## rhombohedral CaIn2HfO6 (space group R3)
DFT-r2SCAN results
electron density-of-states effective mass: 0.37 m₀
effective density of states in the conduction band at room temperature: 5.7e+18 cm⁻³
energy separation between the two lowest conduction bands: 2.56 eV
mh*: 5.5 m₀
density-of-states mass md* for holes: 19 m₀
NV (300 K): 2.1e+21 cm⁻³

## BaSr3Cl8 (space group I4/mmm)
r²SCAN+rVV10 results
electron density-of-states effective mass: 0.83 m₀
effective density of states in the conduction band at room temperature: 1.9e+19 cm⁻³
energy separation between the two lowest conduction bands: 0.17 eV
mh*: 1.2 m₀
density-of-states mass md* for holes: 3.9 m₀
NV (300 K): 1.9e+20 cm⁻³

## Na4MgU3N8 (space group R-3m)
DFT-r2SCAN results
electron density-of-states effective mass: 3.7 m₀
effective density of states in the conduction band at room temperature: 1.8e+20 cm⁻³
energy separation between the two lowest conduction bands: 0.25 eV
mh*: 5.8 m₀
density-of-states mass md* for holes: 15 m₀
NV (300 K): 1.4e+21 cm⁻³

## monoclinic Li3Sm2DySe6 (space group C2/m)
DFT-r2SCAN results
electron density-of-states effective mass: 1.1 m₀
effective density of states in the conduction band at room temperature: 3e+19 cm⁻³
energy separation between the two lowest conduction bands: 0.54 eV
mh*: 0.76 m₀
density-of-states mass md* for holes: 1.9 m₀
NV (300 K): 6.4e+19 cm⁻³

## monoclinic ErSc2In3Se6 (space group C2/m)
r²SCAN+rVV10 results
electron density-of-states effective mass: 2.5 m₀
effective density of states in the conduction band at room temperature: 1e+20 cm⁻³
energy separation between the two lowest conduction bands: 0.01 eV
mh*: 0.22 m₀
density-of-states mass md* for holes: 0.26 m₀
NV (300 K): 3.3e+18 cm⁻³

## monoclinic Bi5Fe2O12 (space group C2/m)
r²SCAN+U results
electron density-of-states effective mass: 4.5 m₀
effective density of states in the conduction band at room temperature: 2.4e+20 cm⁻³
CB1–CB2 separation within the CBM spin channel: 0.04 eV
mh*: 2.4 m₀
density-of-states mass md* for holes: 2.4 m₀
NV (300 K): 9.3e+19 cm⁻³

## Rb2LiCu3F12 (space group R-3m)
DFT-r2SCAN results
electron density-of-states effective mass: 13 m₀
effective density of states in the conduction band at room temperature: 1.2e+21 cm⁻³
CB1–CB2 separation within the CBM spin channel: 0.06 eV
mh*: 17 m₀
density-of-states mass md* for holes: 11 m₀
NV (300 K): 8.7e+20 cm⁻³

## NaLa3GeS7 (space group P63)
DFT-r2SCAN results
electron density-of-states effective mass: 2.0 m₀
effective density of states in the conduction band at room temperature: 7.3e+19 cm⁻³
energy separation between the two lowest conduction bands: 0.21 eV
mh*: 1.3 m₀
density-of-states mass md* for holes: 1.4 m₀
NV (300 K): 4.1e+19 cm⁻³

## orthorhombic Cs4IBr3 (space group Cmmm)
r²SCAN+rVV10 results
electron density-of-states effective mass: 0.37 m₀
effective density of states in the conduction band at room temperature: 5.7e+18 cm⁻³
energy separation between the two lowest conduction bands: 0.35 eV
mh*: 4.3 m₀
density-of-states mass md* for holes: 5.3 m₀
NV (300 K): 3e+20 cm⁻³

## monoclinic Rb3PrAc2S6 (space group C2/m)
r²SCAN+rVV10 results
electron density-of-states effective mass: 1.1 m₀
effective density of states in the conduction band at room temperature: 3e+19 cm⁻³
energy separation between the two lowest conduction bands: 0.39 eV
mh*: 2.5 m₀
density-of-states mass md* for holes: 3.1 m₀
NV (300 K): 1.4e+20 cm⁻³

## hexagonal Eu4OCl6 (space group P63mc)
r²SCAN+rVV10 results
electron density-of-states effective mass: 0.28 m₀
effective density of states in the conduction band at room temperature: 3.6e+18 cm⁻³
CB1–CB2 separation within the CBM spin channel: 0.13 eV
energy separation to the opposite-spin conduction band minimum: 0.44 eV
density-of-states mass md* for holes: 19 m₀
NV (300 K): 2e+21 cm⁻³

## triclinic C7H8N2OS2 (space group P-1)
r²SCAN+rVV10 results
electron density-of-states effective mass: 1.9 m₀
effective density of states in the conduction band at room temperature: 6.5e+19 cm⁻³
energy separation between the two lowest conduction bands: 0.24 eV
mh*: 4.0 m₀
density-of-states mass md* for holes: 5.7 m₀
NV (300 K): 3.4e+20 cm⁻³

## monoclinic Na3BiMg2O6 (space group C2/m)
DFT-r2SCAN results
electron density-of-states effective mass: 0.48 m₀
effective density of states in the conduction band at room temperature: 8.5e+18 cm⁻³
energy separation between the two lowest conduction bands: 4.42 eV
mh*: 4.9 m₀
density-of-states mass md* for holes: 8.2 m₀
NV (300 K): 5.9e+20 cm⁻³